crystal & symmetry & case & method & remark & result & measured \\
\hline
Y$_2$IrO$_6$ & P2$_1$/c & (10$\bar{2}$)-oriented surface, top layer O, then O and Y & r2SCAN meta-GGA & - & mean in-plane tensile surface stress -0.3 N/m & - \\
CaB3O3(OH)5·H2O & P-1 & - & HSE06 hybrid DFT & - & ion-clamped dielectric constant 2.38; refractive index n 1.54; linear birefringence 0.058; sub-bandgap reflectance 0.046; electronic dipole polarizability 12.6 Å³ per formula unit & refractive index = 1.535 (meyerhofferite, single tabulated value) \\
La$_2$GaAl$_7$ & P$\bar{4}$m2 & - & r2SCAN meta-GGA & - & real part of the dielectric function at 633 nm -3.9; ε$_2$ at 633 nm 27 & - \\
Nb$_2$Pd$_3$S$_8$ & Pbam & (010)-oriented surface, top layer S, then Pd and S, from the bulk band edges & HSE06 hybrid DFT & - & surface EA 4.98 eV & - \\
Ba$_2$MnIr$_3$O$_{12}$ & R$\bar{3}$m & - & r2SCAN meta-GGA & - & abs(m$_{spin}$) on Mn (SOC) 2.38 μ_B; abs(m$_{spin}$) on Ir (SOC) 0.53 μ_B & - \\
C12H22CdN4O14 & P-1 & - & r²SCAN+rVV10 shifted to the HSE06 gap & - & n$_∞$ 1.68; ion-clamped dielectric constant 2.81; index of refraction at 589 nm 1.71; Δn (long-wavelength limit) 0.321; birefringence value (Δn) at λ = 589 nm 0.364; Abbe coefficient 26 & - \\
CuHg$_2$InSe$_4$ & Cm & temperature: 300 & PET-MAD, anharmonic (SCPH), on a structure that the potential relaxed and DFT didn't & - & anharmonicity score at 300 K for classical nuclei from SCPH with an ML potential 0.34 & - \\
VSe & P6$_3$/mmc & - & MACE-MPA-0 (machine-learned potential) & not the ground state; without LO-TO splitting & highest optical phonon frequency at Γ 205 cm⁻¹ & - \\
HfTi$_3$N$_4$ & Pm$\bar{3}$m & (100)-oriented surface & r2SCAN meta-GGA & - & surface energy 1.51 J m-2 & - \\
Cs$_2$ZnSn$_3$Se$_8$ & P2$_1$2$_1$2$_1$ & - & PBE0 & it relaxed far from the starting structure & formation energy per atom -0.79 eV/atom & - \\
Ta$_2$WSi$_2$ & P4/mbm & (101)-oriented surface, 12.4 Å film & HISS & - & calculated band gap 0.00 eV & - \\
Cd$_3$Zn$_2$TeSe$_4$ & Imm2 & - & r²SCAN+rVV10 & - & formation energy per atom -0.70 eV/atom & - \\